triclinic NaAg2NpCl8 [P-1, No. 2] by DFT-HSE06 -> calculated band gap 0.48 eV
orthorhombic Hf2Te11 [Amm2, No. 38] by r2SCAN+D4 -> calculated band gap 0.00 eV
Hf4ZrSe8Te2 [Cm] by r2SCAN+D3(BJ) (remark: doubtful: the gap is so narrow that the bands may be crossed or inverted) -> calculated band gap 0.09 eV
cubic Cu3IrIn8 [Pm-3m, No. 221] by HISS -> calculated band gap 0.00 eV